Calculated properties

Q: What does rSCAN give for CuAl (Pm-3m, No. 221)?
A: The volume of the unit cell (Z = 1) is 25.99 Å³.

Q: What does r2SCAN give for Li31MnPO7Cl16 (P4mm)?
A: The volume of the unit cell (56 atoms) is 795.2 Å³.

Q: What does HSE06 give for Pb3BeO4 (P63, No. 173)?
A: The volume of the unit cell (16 atoms) is 292.5 Å³ and the volume per atom is 18.28 Å³.

Q: What does r2SCAN give for SrMg6In2 (P4/mmm, No. 123)?
A: The volume of the unit cell is 232.1 Å³, the number of atoms in the cell is 9 and the volume per atom is 25.79 Å³.

Q: What does rigid-ion Morse (force field) give for Si3GeO8 (P-4m2, No. 115)?
A: The volume of the unit cell is 215.1 Å³ and the number of formula units Z is 1.

Task: estimate the r2SCAN result for CuScSn2S5 (Cmc21, No. 36).
Answer: volume of the unit cell (Z = 4) 805.3 Å³

Task: estimate the MACE-MPA-0 (machine-learned potential) result for As2O5 (C2/c).
Answer: volume of the unit cell (Z = 4) 362.8 Å³

Q: What does r2SCAN give for GdIrH6 (R-3m, No. 166)?
A: The volume of the unit cell (hexagonal axes) is 205.0 Å³ and the number of formula units Z is 3.

Q: What does PBEsol give for YSb5O12 (R-3m, No. 166)?
A: The volume of the unit cell (hexagonal axes, Z = 3) is 733.9 Å³ and the volume per atom is 13.59 Å³.

Q: What does EAM (force field) give for Ta4TiWMo10 (Cmmm)?
A: The volume of the unit cell (32 atoms) is 520.3 Å³ and the volume per atom is 16.26 Å³.

Q: What does PBEsol give for RbScSe2 (R-3m, No. 166)?
A: The volume of the unit cell (hexagonal axes, 12 atoms) is 320.3 Å³.

Task: estimate the r2SCAN result for CdSn3Se4 (P4/mmm, No. 123).
Answer: volume of the unit cell (8 atoms) 210.0 Å³

Task: estimate the r²SCAN+U result for SrNiIn2O5 (Pbam, No. 55).
Answer: volume of the unit cell (36 atoms) 454.7 Å³

Task: estimate the r2SCAN result for Hf2ZrIr9 (P4/mmm).
Answer: volume of the unit cell (Z = 1) 184.3 Å³

Q: What does r2SCAN give for Ba2Pd2Au (Cmce, No. 64)?
A: The volume of the unit cell (Z = 4) is 529.6 Å³.

Q: What does LDA give for LiScO2 (P41212)?
A: The volume of the unit cell is 195.3 Å³, the number of atoms in the cell is 16 and the volume per atom is 12.20 Å³.